First-principles data

Q: What does r2SCAN give for HfNiRuZn (Pmmm, orthorhombic)?
A: The energy above hull is 94 meV/atom, the cohesive energy is 5.16 eV/atom, the states at Fermi level is 0.17 per eV per atom, the unenhanced Sommerfeld coefficient is 1.64 mJ/(mol K²), the density is 11.74 g/cm³ and the formation energy with spin-orbit coupling is -0.469 eV/atom.